Simulation summary

formula, space group, functional, remark, result
rutile-type VF2, -, r2SCAN meta-GGA, -, total magnetic moment 0.00 μB per formula unit
PbS, No. 62, HSE06+D3, -, magnetic moment 0.00 μB per formula unit
Fe3W, No. 221, DFT (PBEsol), another spin order may be lower, net magnetic moment 1.74 μB/formula unit
K2MoOCl5, I4mm, r2SCAN meta-GGA, other calculations of this phase find no net moment, magnetic moment 1.00 μB/formula unit
perovskite SmGaO3, -, DFT (PBE), 4f moments left out, net moment 0.00 μB/formula unit
Mn4FePtNi4, No. 99, r2SCAN meta-GGA, another spin order may be lower, net magnetic moment 21.96 μB/formula unit
Sr3CaB8O16, No. 3, r2SCAN meta-GGA, -, total magnetic moment 0.00 μB/formula unit
beta-Cu2V2O7, No. 15, AM05, "not the ground state; doubtful: the run may have ended in a false, metastable or unconverged electronic or spin state", total magnetic moment 0.00 μB per formula unit
BaMnSbBi, No. 139, PBE+U, -, total spin moment 0.00 μB per formula unit
BaSrMnSbO6, F-43m, LAK, another spin order may be lower, total spin moment 4.0 μB/formula unit
TlBiO3, No. 148, r2SCAN meta-GGA, -, total magnetic moment per formula unit 0.00 μB
CrCoGa2, No. 14, r2SCAN meta-GGA, -, total spin moment 0.00 μB/formula unit
Ag3InBr2Cl6, No. 12, r2SCAN+rVV10, -, total magnetic moment per formula unit 0.00 μB
Fe11Co5, No. 123, r2SCAN meta-GGA, -, total magnetic moment per formula unit 38.78 μB
Na3GaS3, No. 14, r2SCAN meta-GGA, -, net magnetic moment 0.00 μB per formula unit
CoGaGeO5, No. 129, r2SCAN+U, the magnetic order is undecided, magnetic moment per formula unit 0.00 μB